DFT results

Compound	Space group	Theory	Result
In3Ga3As2Bi4	Pmm2	PET-OMAD-S (machine-learned potential)	unit cell volume (12 atoms) 376.6 Å³
Rh2O3(II)-type aluminum oxide	-	DFT (r2SCAN)	unit cell volume 166.4 Å³; number of atoms in the cell 20
Cu1 Ga1 La1 Pd1	R3m, no. 160	SG4	unit cell volume (hexagonal axes) 235.9 Å³; number of atoms in the cell 12
Ag1 Al1 Zr2	Pmm2, no. 25	DFT (PBEsol)	unit cell volume (4 atoms) 76.12 Å³; volume per atom 19.03 Å³
Hf3 Se6 Sn2 Te4	P3m1, no. 156	PBE+D3(BJ)	unit cell volume (Z = 1) 404.3 Å³; volume per atom 26.95 Å³
N2 Nb1 Ta1	P3m1, no. 156	PET-MAD-S 1.6 (machine-learned potential)	unit cell volume 103.6 Å³; number of formula units Z 2
F6 Ir1 Zn1	R-3, no. 148	DFT (r2SCAN)	unit cell volume (hexagonal axes, 24 atoms) 298.1 Å³
Ag4 Al3	R3, no. 146	DFT (PBEsol)	unit cell volume (hexagonal axes) 338.4 Å³; number of formula units Z 3
Ge2SeS	Pnma	rev-vdW-DF2	unit cell volume 349.0 Å³; number of formula units Z 4
C3 Cr1 Mo1 N1 W2	P1, no. 1	DFT (PBEsol)	unit cell volume 232.4 Å³; number of formula units Z 3
K2 Rb1 Sc3 Te6	Cm, no. 8	PET-OMat-S (machine-learned potential)	unit cell volume 811.2 Å³; number of formula units Z 2
Ag2 Au1 Cu5	Amm2, no. 38	DFT (r2SCAN)	unit cell volume 220.0 Å³; number of atoms in the cell 16
alpha-BiB3O6	C2	DFT (r2SCAN)	unit cell volume 227.4 Å³; number of atoms in the cell 20
C1 Hf4 O1	P2_1/c, no. 14	DFT (r2SCAN)	unit cell volume (12 atoms) 187.9 Å³
As2 La1 Zn2	P-3m1, no. 164	DFT (PBEsol)	unit cell volume (Z = 1) 106.7 Å³
Cd1 Cu1	P4/mmm, no. 123	DFT (PBEsol)	unit cell volume 30.88 Å³; number of atoms in the cell 2; volume per atom 15.44 Å³